Calculated properties

According to DFT (r2SCAN), Sr₂LaFeRu₂O₉ (space group No. 164) has a volume of the conventional unit cell (15 atoms) of 182.6 Å³.

At the PET-MAD-S 1.6 (machine-learned potential) level, SrCa3Te2S2 (space group Cmmm) shows a volume of the unit cell (16 atoms) of 464.6 Å³ and a volume per atom of 29.03 Å³.

At the rev-vdW-DF2 level, WAg2 (space group Immm) shows a volume of the conventional unit cell (6 atoms) of 98.68 Å³ and a volume per atom of 16.45 Å³.

According to DFT (r2SCAN), LiAlSe₂ (lithium aluminum selenide) (space group No. 122) has a unit-cell volume of 370.9 Å³ and a number of formula units Z of 4.

At the PET-OMat-S+D3(BJ) (machine-learned potential) level, the gallium indium nitride GaInN₂ (space group No. 166) shows a unit cell volume (hexagonal axes) of 133.6 Å³ and a number of atoms in the cell of 12.

At the PET-MAD-S 1.6 (machine-learned potential) level, RhPt4Al5 (space group P4/m) shows a unit-cell volume of 143.1 Å³, a number of formula units Z of 1 and a volume per atom of 14.31 Å³.

According to SOGGA, cubic Laves phase PuRh₂ has a volume of the unit cell (24 atoms) of 400.2 Å³.

At the r2SCAN+rVV10 level, the thallium thulium bismuth telluride Tl₃TmBi₂Te₆ (space group No. 12) shows a volume of the conventional unit cell (24 atoms) of 824.4 Å³.

At the DFT (PBE) level, the scandium gallium aluminum oxide ScGa₂AlO₆ (space group No. 146) shows a volume of the conventional unit cell (hexagonal axes, Z = 3) of 307.3 Å³.

At the r2SCAN+rVV10 level, Ba2SrSb2 (space group Pnma) shows a volume of the conventional unit cell of 828.4 Å³ and a number of atoms in the cell of 20.

At the PET-OMAD-S (machine-learned potential) level, the lithium silver niobium oxide LiAgNb₂O₆ (space group No. 146) shows a unit cell volume (hexagonal axes) of 362.5 Å³ and a number of formula units Z of 3.

At the PET-OMAD-S (machine-learned potential) level, MgGeN₂ (magnesium germanium nitride) (space group No. 156) shows a unit cell volume of 47.94 Å³, a number of formula units Z of 1 and a volume per atom of 11.99 Å³.

At the DFT (PBEsol) level, Y₃Zr₃SbAs₅ (space group No. 8) shows a cell volume V (24 atoms) of 533.4 Å³.

At the DFT (PBEsol) level, Hf3Zr5C2N6 (space group Pm) shows a conventional cell volume of 189.9 Å³ and a number of formula units Z of 1.

According to SevenNet-l3i5+D3(BJ) (machine-learned potential), rutile germania (space group No. 136) has a cell volume of 57.40 Å³, a number of atoms in the cell of 6 and a volume per atom of 9.567 Å³.

At the r2SCAN+rVV10 level, InPSeS₃ (space group No. 1) shows a unit cell volume of 150.0 Å³, a number of formula units Z of 1 and a volume per atom of 25.00 Å³.

At the r2SCAN+D3(BJ)-ATM level, the tantalum gallium aluminum carbide Ta₄GaAlC₂ (space group No. 187) shows a cell volume of 112.8 Å³ and a number of atoms in the cell of 8.

At the DFT (r2SCAN) level, intermetallic ZrAu₂ (space group No. 139) shows a unit cell volume (6 atoms) of 112.7 Å³ and a volume per atom of 18.78 Å³.

According to DFT (r2SCAN), the titanium vanadium molybdenum carbide Ti₂VMoC₄ (space group No. 166) has a unit cell volume (hexagonal axes, 24 atoms) of 235.9 Å³.

At the DFT (LDA) level, the cobalt aluminum silicide Co₂Al₂Si (space group No. 164) shows a unit cell volume of 61.35 Å³, a number of atoms in the cell of 5 and a volume per atom of 12.27 Å³.

At the PET-MAD-S 1.6 (machine-learned potential) level, Sb₂STe₂ (space group No. 11) shows a unit cell volume of 320.5 Å³, a number of atoms in the cell of 10 and a volume per atom of 32.05 Å³.

According to DFT (r2SCAN), VWO4 (space group Pbcn) has a unit cell volume (Z = 4) of 252.0 Å³.

At the DFT (PBEsol) level, Al₄Sb₃Bi (space group No. 8) shows a unit cell volume of 958.0 Å³ and a number of formula units Z of 4.

At the MACE-MPA-0 (machine-learned potential) level, ilmenite cadmium titanate (space group No. 148) shows a unit cell volume (hexagonal axes) of 367.4 Å³, a number of atoms in the cell of 30 and a volume per atom of 12.25 Å³.

According to r2SCAN+D3(BJ), Ca2Pd3Sb (space group R-3m) has a conventional cell volume (hexagonal axes) of 356.2 Å³, a number of formula units Z of 3 and a volume per atom of 19.79 Å³.

At the DFT (r2SCAN) level, the manganese iron arsenide MnFe₂As₃ (space group No. 193) shows a unit cell volume (Z = 2) of 186.2 Å³.

According to DFT (PBE), KI₃ (potassium triiodide) (space group No. 12) has a cell volume V (Z = 6) of 1635 Å³.

According to DFT (PBEsol), intermetallic Ir₂Co₈NiPt (space group No. 5) has a unit cell volume of 277.2 Å³ and a number of formula units Z of 2.

According to PBE+U, Fe₅O₂F₈ (space group No. 4) has a cell volume of 366.0 Å³ and a number of atoms in the cell of 30.

At the r2SCAN+D3 level, σ-Ta₂Al shows a unit-cell volume (Z = 10) of 501.9 Å³.

At the DFT (r2SCAN) level, Ga₅NP₄ (space group No. 160) shows a unit cell volume (hexagonal axes) of 553.1 Å³ and a number of atoms in the cell of 30.

According to r2SCAN+U, T′-phase Eu₂CuO₄ has a volume of the unit cell of 180.6 Å³, a number of atoms in the cell of 14 and a volume per atom of 12.90 Å³.